Task: estimate the HSE06 result for SbO2 in Pna21, orthorhombic.
Answer: unit-cell volume (24 atoms) 312.5 Å³

Task: estimate the HISS result for IrCu4Ag in P3m1, trigonal.
Answer: unit cell volume (Z = 1) 80.16 Å³

Task: estimate the PET-OMAD-S (machine-learned potential) result for Ti4C2PSe in P-6m2, hexagonal.
Answer: unit cell volume (8 atoms) 100.9 Å³

Q: What does r2SCAN+rVV10 give for Ni2Te in P-3m1, trigonal?
A: The conventional cell volume (6 atoms) is 101.8 Å³ and the volume per atom is 16.96 Å³.

Task: estimate the HSE06 result for LaAg2GeSi in I4mm.
Answer: cell volume V 203.4 Å³, number of formula units Z 2 and volume per atom 20.34 Å³

Q: What does HSE06 give for B2 CoAl?
A: The volume of the conventional unit cell is 22.18 Å³ and the number of atoms in the cell is 2.

Q: What does PET-MAD-S 1.6 (machine-learned potential) give for BaZn2AgGe in I4mm, tetragonal?
A: The volume of the conventional unit cell (10 atoms) is 223.6 Å³.

Q: What does r2SCAN give for LaP5 in P21/m?
A: The conventional cell volume (Z = 4) is 524.2 Å³.